Calculated properties

DFT (LDA) run on CaMgP (I4/mmm), (100) surface, 4.1 Å film finished: surface electron affinity χ = 2.86 eV
DFT-r2SCAN run on ZrPd6Zn (P4/mmm) finished: plasma energy = 3.94 eV, vF,rms = 4.16 ×10⁵ m/s, product of electrical resistivity ρ and carrier mean free path λ = 15.7 ×10⁻¹⁶ Ω m², lowest Drude plasma frequency = 3.79 eV, maximum plasma frequency = 4.22 eV, resistivity–mean free path product along the best axis = 12.6 ×10⁻¹⁶ Ω m²
r2SCAN+rVV10 run on BiSn4Se7 (Cm, no. 8) finished: average Bi Bader charge = 1.10 e, average Sn Bader charge = 1.09 e, average Se Bader charge = -0.78 e
DFT-r2SCAN run on AuPdSb (F-43m) finished: lowest optical-branch frequency at the BZ center (negative for an imaginary mode) = 90.36 cm⁻¹
r2SCAN+rVV10 run on Cmc21 SrBi2Ta2O9(100) on I-4 Cu2ZnSnS4(100) finished: shortest film–substrate distance = 1.94 Å
r2SCAN+rVV10 run on Rb6MgS4 (P6_3mc, no. 186) finished: 1D u_rms(Rb) at 298 K = 0.156 Å, 1D u_rms(Mg) at 298 K = 0.119 Å, 1D u_rms(S) at 298 K = 0.134 Å
DFT-r2SCAN run on AgZnAl2 (C2/m) finished: zz component of the Al electric-field-gradient tensor in its principal axis system = -0.83 ×10²¹ V/m², asymmetry parameter η of the Al EFG tensor = 0.42, Al quadrupolar coupling constant CQ (absolute value) = 2.96 MHz, highest NQR transition frequency for Al = 0.860 MHz
DFT-r2SCAN run on SrLaCu2Si2 (P-3m1, no. 164) finished: zz component of the Si electric-field-gradient tensor in its principal axis system = -1.40 ×10²¹ V/m², asymmetry parameter η of the Si EFG tensor = 0.00